{"compound": "Li2GeF6", "space_group": "P321", "method": "r²SCAN", "ordinary refractive index": 1.432, "refractive index n_c (E ∥ c)": 1.419}